DFT results

| Compound | Symmetry | Theory | Result |
|---|---|---|---|
| In2SrAs2 | P6_3/mmc | r2SCAN+rVV10 | cell volume 280.9 Å³; number of formula units Z 2 |
| Mg3BN3 | P4/mmm | PET-OMAD-S (machine-learned potential) | cell volume (7 atoms) 74.84 Å³ |
| Na22Sb7S31 | P1 | r2SCAN | cell volume 1483 Å³; number of atoms in the cell 60 |
| Ca2Y3Co5C5 | P42 | r2SCAN | cell volume 466.8 Å³; number of atoms in the cell 30 |